Calculations on LaRu2Al2B (space group P4/mmm, #123) with r2SCAN meta-GGA yield a S_vib(50 K) of 10.8 J/(mol K), a S_vib(100 K) of 42.6 J/(mol K), a S_vib(200 K) of 104.4 J/(mol K), a S_vib(298 K) of 152.4 J/(mol K), a S_vib(600 K) of 248.4 J/(mol K) and a S_vib(1000 K) of 322.8 J/(mol K).